Simulation summary

Q: What does DFT (PBEsol) give for NiP2O6 (P-1, triclinic) (remark: another spin order may be lower)?
A: The total magnetic moment is 2.00 μB/formula unit.

Task: estimate the DFT (r2SCAN) result for ZrNS (R-3m, rhombohedral) (remark: the magnetic order is undecided).
Answer: total magnetic moment 0.29 μB/formula unit

Task: estimate the DFT (r2SCAN) result for NbScBC (Cmcm, orthorhombic).
Answer: total magnetic moment 0.00 μB/formula unit

Q: What does r2SCAN+U give for braunite Mn7SiO12 (remark: the magnetic order is undecided)?
A: The total magnetic moment is 29.0 μB/formula unit.

Q: What does OFR2 give for Pt2Pd2Ni5 (C2/m)?
A: The total magnetic moment is 5.14 μB/formula unit.

Q: What does DFT (PBE) give for SrCuSb (strontium copper antimonide) (P63/mmc, hexagonal)?
A: The total magnetic moment is 0.00 μB/formula unit.

Q: What does DFT (r2SCAN) give for Ba5Ca4 intermetallic (I4/mmm, tetragonal)?
A: The total magnetic moment is 0.00 μB/formula unit.

Q: What does r2SCAN+rVV10 give for K2TeO3 (P-3, trigonal)?
A: The total magnetic moment is 0.00 μB/formula unit.

Q: What does r2SCAN+rVV10 give for Hg2P2O7·2H2O (P-1, triclinic)?
A: The total magnetic moment is 0.00 μB/formula unit.

Q: What does DFT (PBEsol) give for ErVO3 (Pm-3m) (remark: doubtful; another spin order may be lower)?
A: The total magnetic moment is 2.35 μB/formula unit.

Task: estimate the hybrid DFT (HSE06) result for MnSeF (P3m1, trigonal).
Answer: total magnetic moment 4.00 μB/formula unit

Task: estimate the r2SCAN+rVV10 result for Mn3SiBi2 (Amm2, orthorhombic).
Answer: total magnetic moment 1.27 μB/formula unit

Task: estimate the DFT (r2SCAN) result for MnCoNiGe (manganese cobalt nickel germanide) (P4/nmm, tetragonal).
Answer: total magnetic moment 5.21 μB/formula unit

Q: What does DFT (r2SCAN) give for WOBr3 (Immm)?
A: The total magnetic moment is 0.00 μB/formula unit.

Task: estimate the DFT (r2SCAN) result for Ni12Sn3Te2 (C2/m).
Answer: total magnetic moment 0.00 μB/formula unit

Q: What does r2SCAN+rVV10 give for Fe5Co3 intermetallic (Im-3m, cubic)?
A: The total magnetic moment is 18.90 μB/formula unit.